Calculated properties

formula & symmetry & case & functional & result & expt. \\
\hline
Cu$_{2}$HfP$_{2}$ & P$\bar{3}$m1 & under 4 GPa & r²SCAN & lowest optical phonon at the zone centre (negative if imaginary) 118.3 cm⁻¹ & - \\
Al$_{2}$Ga$_{2}$P$_{3}$Sb & C2 & under 3 GPa & r²SCAN & lowest optical phonon at the zone centre (negative if imaginary) 94.18 cm⁻¹ & - \\
MgHgZn2S4 & P3m1 & - & MACE-MPA-0+D3(BJ) (machine-learned potential) & lowest optical phonon at the zone centre (negative if imaginary) 34.62 cm⁻¹ & - \\
InAl5N4Sb2 & R3 & - & GGA-PBEsol & lowest optical phonon at the zone centre (negative if imaginary) 59.74 cm⁻¹ & - \\
Al$_{3}$As$_{4}$In$_{3}$Sb$_{2}$ & P3m1 & - & MACE-MPA-0 (machine-learned potential) & lowest optical phonon at the zone centre (negative if imaginary) 27.75 cm⁻¹ & - \\
Al$_{3}$InS$_{6}$ & Cm & (001) in-plane biaxial strain of +1% & r²SCAN & lowest optical phonon at the zone centre (negative if imaginary) 61.59 cm⁻¹; mean electronic relative permittivity 4.065; long-wavelength refractive index (mean over directions) 2.016 & - \\
CdSb2 & P-3m1 & - & PBEsol+D3 & lowest optical phonon at the zone centre (negative if imaginary) 95.21 cm⁻¹ & - \\
Ge$_{2}$STe$_{3}$ & Cm & - & LDA & lowest optical phonon at the zone centre (negative if imaginary) 50.44 cm⁻¹ & - \\
AgAu$_{2}$CaZn$_{2}$ & P$\bar{3}$m1 & (0001) in-plane biaxial strain of -3% & GGA-PBEsol & lowest optical phonon at the zone centre (negative if imaginary) 63.37 cm⁻¹ & - \\
Mg$_{4}$Se$_{3}$Te & Cm & -1% uniaxial deformation along [010] & r²SCAN & lowest optical phonon at the zone centre (negative if imaginary) 49.70 cm⁻¹; mean electronic relative permittivity 4.461; long-wavelength refractive index (mean over directions) 2.112 & - \\
Na3PO4 & I-42m & - & GGA-PBEsol & lowest optical phonon at the zone centre (negative if imaginary) 129.2 cm⁻¹; mean electronic relative permittivity 2.294; long-wavelength refractive index (mean over directions) 1.514; birefringence (extraordinary less ordinary index) 0.008 & Na3PO4 (P-421c): refractive index = 1.508 (at 589 nm, greatest principal value) \\
AgInMn$_{2}$Te$_{4}$ & I$\bar{4}$2m & (001) in-plane biaxial strain of +1.5% & HSE & lowest optical phonon at the zone centre (negative if imaginary) 40.15 cm⁻¹ & - \\
AlCuNi & Amm2 & - & r²SCAN & lowest optical phonon at the zone centre (negative if imaginary) 71.25 cm⁻¹ & - \\
Pt$_{2}$ScSi$_{2}$ & C2/m & - & GGA-PBEsol & lowest optical phonon at the zone centre (negative if imaginary) 91.72 cm⁻¹; electron-phonon coupling constant λ 0.328; electrons' mean free path at 300 K 9.594 nm & - \\
VRu2Ga & Fm-3m & - & r²SCAN & lowest optical phonon at the zone centre (negative if imaginary) 191.6 cm⁻¹ & - \\
AgRh$_{2}$Sc$_{3}$ & P4/mmm & - & MACE-MPA-0 (machine-learned potential) & lowest optical phonon at the zone centre (negative if imaginary) 71.96 cm⁻¹ & - \\